{"compound": "PtTe2", "space_group": "#164", "method": "r2SCAN+rVV10", "energy above the ground-state hull [meV/atom]": 0.0, "cohesive energy per atom [eV per atom]": 4.14, "N(E_F) [per eV per atom]": 0.40, "bare linear specific-heat coefficient γ_b [mJ/(mol K²)]": 2.85, "crystallographic density D_x [g/cc]": 9.97, "formation energy with SOC [eV per atom]": -0.400, "experiment": "density = 10.16 g/cm³ (moncheite), formation enthalpy = -14 kcal/mol (298 K)"}
{"compound": "ZnMoN2", "space_group": "P63mc", "method": "DFT-r2SCAN", "vibrational entropy at 50 K [J/(mol K)]": 3.6, "vibrational entropy at 100 K [J/(mol K)]": 15.2, "vibrational entropy at 200 K [J/(mol K)]": 42.4, "vibrational entropy at 298 K [J/(mol K)]": 67.6, "vibrational entropy at 600 K [J/(mol K)]": 125.2, "vibrational entropy at 1000 K [J/(mol K)]": 173.2}
{"compound": "Sc3InO", "space_group": "Pm-3m", "method": "DFT-r2SCAN", "energy above the ground-state hull [meV/atom]": 0.0, "cohesive energy per atom [eV per atom]": 5.08, "N(E_F) [per eV per atom]": 0.65, "bare linear specific-heat coefficient γ_b [mJ/(mol K²)]": 7.65, "crystallographic density D_x [g/cc]": 5.06}
{"compound": "CoIr5Ga6", "space_group": "#65", "method": "DFT-r2SCAN", "energy above the ground-state hull [meV/atom]": 25, "cohesive energy per atom [eV per atom]": 5.19, "N(E_F) [per eV per atom]": 0.24, "bare linear specific-heat coefficient γ_b [mJ/(mol K²)]": 6.8, "crystallographic density D_x [g/cc]": 14.65, "formation energy with SOC [eV per atom]": -0.382}
{"compound": "SrRhIr", "space_group": "#74", "method": "DFT-r2SCAN", "energy above the ground-state hull [meV/atom]": 16, "cohesive energy per atom [eV per atom]": 5.10, "N(E_F) [per eV per atom]": 0.93, "bare linear specific-heat coefficient γ_b [mJ/(mol K²)]": 6.54, "crystallographic density D_x [g/cc]": 11.16, "formation energy with SOC [eV per atom]": -0.318}
{"compound": "Ti2In2N", "space_group": "P-3m1", "system": "double counting: fixed, bands: pbesol, kelvin: 600", "method": "PBEsol+DMFT at 600 K with a fixed double counting", "magnetic-ion contribution to the states at the poorer edge of the DMFT gap (0 if there is no gap or a wide band sets it) [%]": 0.00, "electronic heat capacity coefficient by DMFT [mJ/(mol K²)]": 12.0}
{"compound": "Ti3Ni4P4", "space_group": "#6", "method": "DFT-r2SCAN", "energy above the ground-state hull [meV/atom]": 0.0, "cohesive energy per atom [eV per atom]": 5.22, "N(E_F) [per eV per atom]": 0.24, "bare linear specific-heat coefficient γ_b [mJ/(mol K²)]": 6.2, "crystallographic density D_x [g/cc]": 5.80}
{"compound": "CoNiV2Sb4", "space_group": "P-3m1", "method": "PBEsol+DMFT", "electronic specific heat coefficient C_el/T [mJ/(mol K²)]": 24.496}
{"compound": "HfNi2As", "space_group": "#194", "method": "DFT-r2SCAN", "energy above the ground-state hull [meV/atom]": 62, "cohesive energy per atom [eV per atom]": 5.26, "N(E_F) [per eV per atom]": 0.68, "bare linear specific-heat coefficient γ_b [mJ/(mol K²)]": 6.40, "crystallographic density D_x [g/cc]": 11, "formation energy with SOC [eV per atom]": -0.628}
{"compound": "Cu2FeInSe4", "space_group": "#121", "method": "DFT-r2SCAN", "constant-volume heat capacity at 50 K [J/(mol K)]": 73.6, "constant-volume heat capacity at 100 K [J/(mol K)]": 137.6, "constant-volume heat capacity at 200 K [J/(mol K)]": 179.2, "constant-volume heat capacity at 298 K [J/(mol K)]": 189.6, "constant-volume heat capacity at 600 K [J/(mol K)]": 196.8, "constant-volume heat capacity at 1000 K [J/(mol K)]": 198.4}
{"compound": "Y2CdN", "space_group": "#63", "method": "first-order quasi-harmonic phonons in HSE06 (with r2SCAN's k-mesh correction)", "HSE06 direction-averaged linear CTE at 300 K [ppm/K]": 11.23, "HSE06 mean CLTE, 300 K to 1000 K [ppm/K]": 12.0, "HSE06-calculated mean Grüneisen constant at 300 K": 1.48, "HSE06 thermal pressure coefficient at 300 K [MPa/K]": 2.78, "K_R (300 K, HSE06) [GPa]": 80.4, "constant-pressure heat capacity C_p at 300 K (HSE06) [J/(mol K)]": 93.6}
{"compound": "CoAuIn", "space_group": "#74", "method": "PBEsol+DMFT", "electronic specific heat coefficient C_el/T [mJ/(mol K²)]": 21.711}